r2SCAN with HSE06 band edges gives interstitial O in LaAsO4 (I41/a) (in the growth that favours it most) a formation energy with Fermi level in mid gap of 2.71 eV.

r²SCAN gives AgMg2InS4 (Pmn21) (temperature: 300) a lattice thermal conductivity along c at 300 K by the Boltzmann equation in r2SCAN of 2.39 W/(m K).

GW (G0W0 from r2SCAN) gives rhombohedral Ag7Zr6F31 (No. 148) (ε_[11-20] = +1%, uniaxial) a computed smallest direct gap of 5.869 eV.

r²SCAN gives LuNi4P2 (P42/mnm) an interband ε2 (0.5 eV) of 112, an interband ε2 (0.75 eV) of 55, an interband ε2 (1 eV) of 33, an interband ε2 (1.25 eV) of 24, an interband ε2 (1.5 eV) of 20 and an interband ε2 (2 eV) of 13.